Calculated properties

SnAuAs (C2, #5), p-type carriers
functional: r²SCAN + SOC
remark: The undoped crystal's own electrons and holes change the coefficient by 10 μV/K or more up to 10¹⁹ per cm³ at 300 K, up to 10²⁰ at 600 K and up to 10²⁰ at 900 K, and the second set's often at heavier doping and lower temperature too. Those values, of which some even have their sign reversed, hang on the gap, and on giving electrons and holes the same relaxation time. r2SCAN usually makes a gap too narrow. HSE06 gives these bands a gap of 0.14 eV
S (600 K, doping 1e+18 cm⁻³): -41 μV/K
S (600 K, doping 1e+19 cm⁻³): 8 μV/K
S (600 K, doping 1e+20 cm⁻³): 152 μV/K
S (600 K, doping 1e+21 cm⁻³): 69 μV/K

α-quartz silicon dioxide, Al diffusing interstitially, q=+3
functional: DFT-r2SCAN
migration energy (Em) parallel to [0 0 1]: 0.18 eV
3D migration energy Em (upper bound): 1.71 eV

Co2Fe3SbP6O24 (P1, #1)
functional: r²SCAN+U
minimum P–O interatomic distance: 1.50 Å
minimum Fe–O interatomic distance: 1.92 Å
minimum Sb–O interatomic distance: 1.93 Å
minimum Co–O interatomic distance: 2.09 Å

VAg2BaS4 (I222, #23)
functional: DFT-r2SCAN
vibrational free energy at 50 K: 29 meV atom⁻¹
vibrational free energy at 100 K: 23 meV atom⁻¹
vibrational free energy at 200 K: -2 meV atom⁻¹
vibrational free energy at 298 K: -38 meV atom⁻¹
vibrational free energy at 600 K: -189 meV atom⁻¹
vibrational free energy at 1000 K: -448 meV atom⁻¹

IrLaSiH (P4/nmm, #129), 193Ir Mössbauer parameters
functional: DFT-r2SCAN
δ(Ir) relative to metallic Ir: -0.01 mm/s

LaIn (Imma)
functional: DFT-r2SCAN
E_form: -0.6 eV atom⁻¹

Sr2Ag2LiNaS4 (Cm, #8)
functional: optB88-vdW
electron effective mass: 0.22 m0

ZrFeSi (P4/nmm)
functional: DFT-r2SCAN
stiffness coefficient c11: 218 GPa
stiffness coefficient c12: 144 GPa
stiffness coefficient c13: 83.5 GPa
stiffness coefficient c33: 268 GPa
stiffness coefficient c44: 92.7 GPa
stiffness coefficient c66: 157 GPa

Cs2HfF6 (cesium hexafluorohafnate) (P-3m1, #164)
functional: HSE06+BSE
binding energy E_bind of the lowest momentum-direct exciton: 3.015 eV
optical gap (lowest bright exciton): 6.709 eV
refractive index at 589 nm including excitonic effects: 1.615

InAg2CsCl6 (R3, #146)
functional: r²SCAN+rVV10
distance to the convex hull: 60 meV atom⁻¹
cohesive energy Ec: 3.07 eV atom⁻¹
crystallographic density Dx: 4.21 g/cm^3

AlPtLaO6 (P312, #149)
functional: DFT-PBEsol
E_form: -2.0 eV atom⁻¹

Sn2Ag4La3 (C2/m, #12)
functional: DFT-r2SCAN
stiffness coefficient c46: -1.7 GPa